Calculated properties

We ran r²SCAN+U on tetragonal CrFeMgO4 (P4122, no. 91) (temperature: 600 K) and found that its frequency below which heat is carried in 100 nm grains (50%) is 113 cm-1 and its frequency below which heat is carried in 100 nm grains (90%) is 260 cm-1. We ran r2SCAN meta-GGA on monoclinic MgO6Y2Zr (P21/c, no. 14) (temperature: 600 K) and found that its frequency below which heat is carried in 100 nm grains (50%) is 74 cm-1 and its frequency below which heat is carried in 100 nm grains (90%) is 344 cm-1. We ran r2SCAN meta-GGA on monoclinic IrLa2NaO6 (P21/c, no. 14) (temperature: 300 K) and found that its frequency below which heat is carried in 100 nm grains (50%) is 56 cm-1 and its frequency below which heat is carried in 100 nm grains (90%) is 152 cm-1. We ran r2SCAN meta-GGA on ZnScRhO4 (Imma) (at 300 K) and found that its frequency below which heat is carried in 100 nm grains (50%) is 100 cm-1 and its frequency below which heat is carried in 100 nm grains (90%) is 270 cm-1. When trigonal lanthanum oxyselenide (La2O2Se) (P-3m1, no. 164) (temperature: 300 K) is calculated with r2SCAN meta-GGA, the frequency below which heat is carried in 100 nm grains (50%) is 83 cm-1 and the frequency below which heat is carried in 100 nm grains (90%) is 133 cm-1. When Ba4Y2Cu6O13 (Pmmm) (at 300 K) is calculated with r2SCAN meta-GGA, the frequency below which heat is carried in 100 nm grains (50%) is 110 cm-1 and the frequency below which heat is carried in 100 nm grains (90%) is 330 cm-1. We ran r2SCAN meta-GGA on tetragonal CsPb (I41/acd, no. 142) (temperature: 300 K) and found that its frequency below which heat is carried in 100 nm grains (50%) is 13 cm-1 and its frequency below which heat is carried in 100 nm grains (90%) is 30 cm-1. We ran r2SCAN meta-GGA on La2O2(SeO4) (C2/c) (at 600 K) and found that its frequency below which heat is carried in 100 nm grains (50%) is 71 cm-1 and its frequency below which heat is carried in 100 nm grains (90%) is 323 cm-1.